C8H10P2 in P21/c | rVV10 (remark: doubtful: two programs disagree under rVV10) | volume of the unit cell (40 atoms) 430.3 Å³